Simulation summary

compound	space group	method	density of states within about 0.4 eV of the Fermi level [states/eV per atom]
AlTe	C2/m	AM05	0.424
ZrTa2SiC2	P63mc	r²SCAN	0.340